First-principles data

formula; space group; case; method; remark; result
CdSO4; Cmcm, orthorhombic; CB electrons; HSE06 + spin-orbit coupling; -; "peak relaxation-time-normalized power factor at room temperature 2.8 ×10¹⁰ W/(m K² s); peak relaxation-time-normalized power factor at 600 K 7.7 ×10¹⁰ W/(m K² s); peak relaxation-time-normalized power factor at 900 K 14 ×10¹⁰ W/(m K² s)"
beta-NaVO3; Pnma, orthorhombic; p-type carriers; r²SCAN + spin-orbit coupling; The holes are so heavy that they may hop rather than move in bands, which the calculation assumes; "peak relaxation-time-normalized power factor at room temperature 17 ×10¹⁰ W/(m K² s); peak relaxation-time-normalized power factor at 600 K 20 ×10¹⁰ W/(m K² s); peak relaxation-time-normalized power factor at 900 K 22 ×10¹⁰ W/(m K² s)"
Al4SbAs3; P-43m; electrons; r²SCAN + spin-orbit coupling; -; peak thermoelectric power factor per relaxation time at 900 K for a thermopower magnitude of 100 μV/K or more 9.2 ×10¹⁰ W/(m K² s)
NaBr·2H2O; P2_1/c, monoclinic; p-type carriers; r²SCAN + spin-orbit coupling; The holes are so heavy that they may hop rather than move in bands, which the calculation assumes; "peak relaxation-time-normalized power factor at room temperature 3.0 ×10¹⁰ W/(m K² s); peak relaxation-time-normalized power factor at 600 K 2.9 ×10¹⁰ W/(m K² s); peak relaxation-time-normalized power factor at 900 K 3.0 ×10¹⁰ W/(m K² s)"
Sr2Ca2Bi2O; I4/mmm, tetragonal; CB electrons; r²SCAN + spin-orbit coupling; The undoped crystal's own electrons and holes change the coefficient by 10 μV/K or more up to 10¹⁸ per cm³ at 900 K, and the second set's often at heavier doping and lower temperature too. Those values hang on the gap, and on giving electrons and holes the same relaxation time. r2SCAN usually makes a gap too narrow. HSE06 gives these bands a gap of 0.75 eV; "peak relaxation-time-normalized power factor at room temperature 2.6 ×10¹⁰ W/(m K² s); peak relaxation-time-normalized power factor at 600 K 8.3 ×10¹⁰ W/(m K² s); peak relaxation-time-normalized power factor at 900 K 19 ×10¹⁰ W/(m K² s)"
Mg5ZnN4; Pmmn, orthorhombic; p-type carriers; r²SCAN + spin-orbit coupling; -; "peak relaxation-time-normalized power factor at room temperature 26 ×10¹⁰ W/(m K² s); peak relaxation-time-normalized power factor at 600 K 47 ×10¹⁰ W/(m K² s); peak relaxation-time-normalized power factor at 900 K 59 ×10¹⁰ W/(m K² s)"
Ba3ZrTi2O9; P-3m1, trigonal; CB electrons; HSE06 + spin-orbit coupling; -; peak thermoelectric power factor per relaxation time at room temperature for a thermopower magnitude of 100 μV/K or more 23 ×10¹⁰ W/(m K² s)
wurtzite-derived Mg2SbN3; -; CB electrons; HSE06 + spin-orbit coupling; -; "peak relaxation-time-normalized power factor at room temperature 2.0 ×10¹⁰ W/(m K² s); peak relaxation-time-normalized power factor at 600 K 5.5 ×10¹⁰ W/(m K² s); peak relaxation-time-normalized power factor at 900 K 9.9 ×10¹⁰ W/(m K² s)"